La2NiGa3 [Cm] by r2SCAN meta-GGA => ρλ along the worst axis 23.1 ×10⁻¹⁶ Ω m²
K3NaP2O6F2 [P-3m1] by r2SCAN meta-GGA => Fröhlich polaron constant α of conduction electrons 4.02, electron polaron stabilization energy 172 meV, polaron effective mass m*_p (electron) 1.4 m₀, Fröhlich electron-phonon coupling parameter for holes 10.3, average longitudinal optical (LO) phonon energy 40 meV
BaMg5Bi4 [P-3m1], point defect v_Bi, site 2d at 1/3 2/3 0.4 by HSE06 hybrid DFT => charge-state transition level (+/0) referenced to the VBM 0.55 eV, charge-state transition level (+/0) under the CBM 0.04 eV, charge-state transition level (0/−) referenced to the VBM 0.59 eV, charge-state transition level (0/−) under the CBM 0.00 eV
cubic PbTe(111)/β-Zr2N2S(0001) heterostructure by r2SCAN+rVV10 with HSE06 band edges => VBM of PbTe relative to Zr2N2S 1.16 eV
Rb2Cd2Se2S [C2/m] by r2SCAN+rVV10 => 4p-projected electron count per Rb site in the occupied bands 6.0, centroid of the occupied Rb 4p PDOS (E_VBM = 0) -10.47 eV, 4d-projected electron count per Cd site in the occupied bands 10, centroid of the occupied Cd 4d PDOS (E_VBM = 0) -7.91 eV, 4p-projected electron count per Se site in the occupied bands 5.2, centroid of the occupied Se 4p PDOS (E_VBM = 0) -1.68 eV
Mn2CoB2 [P4/mbm] by r2SCAN meta-GGA => EFG tensor eigenvalue V_zz for Mn 1.30 ×10²¹ V/m², Mn quadrupolar asymmetry parameter η_Q 0.76, magnitude of the Mn quadrupole coupling constant 10.4 MHz, highest NQR transition frequency for Mn 2.86 MHz, EFG tensor eigenvalue V_zz for Co 1.09 ×10²¹ V/m², Co quadrupolar asymmetry parameter η_Q 0.00
Si2N2O [Cmc21], P on Si's site next to P on Si's site by HSE06 hybrid DFT (remark: some electrons of P_Si–P_Si(-4) may be the host's own; P_Si–P_Si(-4) may not be converged) => metastable charge-state transition level (3−/4−) referenced to the VBM 5.78 eV, metastable charge-state transition level (3−/4−) under the CBM 0.83 eV
amorphous Sc2O3, C on Sc's site, mean over sites by r2SCAN meta-GGA (remark: the same calculation in HSE06 failed its lab check; a learned potential made the glass) => charge-state transition level (+/0) referenced to the VBM 3.64 eV, charge-state transition level (0/−) referenced to the VBM 2.51 eV, charge-state transition level (+/−) referenced to the VBM 3.08 eV